Calculated properties

Ni7Pt2Pd2 in C2/m | PET-OMat-S (machine-learned potential) | volume 12.6 Å³/atom
RuMgLaBaO6 in R3 | r²SCAN+rVV10 | volume 12.5 Å³/atom
SnCoZr4 in P4/mcc | r²SCAN | volume 20.9 Å³/atom
PdHf2Si2 in C2/m | r²SCAN | volume 16.6 Å³/atom
Cu4NbTi in Immm | r²SCAN | volume 13.2 Å³/atom
Be4SiN4 in Pmma | r²SCAN | volume 7.3 Å³/atom
PdNa6F12 in P-1 | r²SCAN | volume 13.4 Å³/atom
CdPb2SeO6 in Fm-3m | HSE06 | volume 13.0 Å³/atom